Crystal & Space group & Method & Result \\
\hline
tetragonal ordered AlP$_{0.25}$As$_{0.75}$ & #115 & PBEsol+D3(BJ) & elastic constant C13 62.17 GPa; elastic constant C33 115.9 GPa; elastic constant C44 53.58 GPa; Poisson's ratio (Hill average) 0.282; Vickers hardness (empirical estimate) 6.169 GPa; longitudinal speed of sound in a polycrystal 6.232 km/s \\
HfZn2Sb & I-4m2 & DFT-PBEsol & elastic constant C13 61.81 GPa; elastic constant C33 199.9 GPa; elastic constant C44 70.57 GPa; Drude plasma energy (mean over directions) 4.508 eV; Drude plasma energy (in the basal plane) 4.864 eV; Drude plasma energy (along c) 3.697 eV \\
ZnSbAs & P3m1 & DFT-PBEsol & elastic constant C13 54.48 GPa; elastic constant C33 92.31 GPa; elastic constant C44 46.36 GPa; Poisson's ratio (Hill average) 0.293; longitudinal speed of sound in a polycrystal 4.036 km/s; transverse speed of sound in a polycrystal 2.183 km/s \\
trigonal AlRaO$_6$I & #149 & DFT (LDA) & elastic constant C13 59.28 GPa; elastic constant C33 143.5 GPa; elastic constant C44 43.01 GPa; Poisson's ratio (Hill average) 0.301; longitudinal speed of sound in a polycrystal 5.307 km/s; transverse speed of sound in a polycrystal 2.831 km/s \\
tetragonal ZnPd$_2$Zr & #139 & DFT-PBEsol & elastic constant C13 141.7 GPa; elastic constant C33 240.4 GPa; elastic constant C44 64.21 GPa; Drude plasma energy (mean over directions) 2.175 eV; Drude plasma energy (in the basal plane) 2.293 eV; Drude plasma energy (along c) 1.918 eV \\
Mg2HgZn3Te6 & P3m1 & DFT-PBEsol & elastic constant C13 27.71 GPa; elastic constant C33 78.94 GPa; elastic constant C44 13.14 GPa; Poisson's ratio (Hill average) 0.331; longitudinal speed of sound in a polycrystal 3.446 km/s; transverse speed of sound in a polycrystal 1.731 km/s \\
1T-TiS$_2$ & - & rev-vdW-DF2 & elastic constant C13 11.54 GPa; elastic constant C33 45.55 GPa; elastic constant C44 16.95 GPa; Poisson's ratio (Hill average) 0.199 \\
trigonal Mg$_6$S$_5$Se & #164 & DFT-PBEsol & elastic constant C13 40.87 GPa; elastic constant C33 144.8 GPa; elastic constant C44 53.19 GPa; Poisson's ratio (Hill average) 0.217; longitudinal speed of sound in a polycrystal 6.990 km/s; transverse speed of sound in a polycrystal 4.201 km/s \\
MgIn2SnN4 & I-42m & DFT-PBEsol & elastic constant C13 113.0 GPa; elastic constant C33 169.7 GPa; elastic constant C44 87.23 GPa; Poisson's ratio (Hill average) 0.314; longitudinal speed of sound in a polycrystal 5.834 km/s; transverse speed of sound in a polycrystal 3.036 km/s \\
trigonal BeCd$_2$SeTe$_2$ & #156 & DFT-PBEsol & elastic constant C13 33.37 GPa; elastic constant C33 97.63 GPa; elastic constant C44 14.70 GPa; Poisson's ratio (Hill average) 0.335; longitudinal speed of sound in a polycrystal 3.593 km/s; transverse speed of sound in a polycrystal 1.791 km/s \\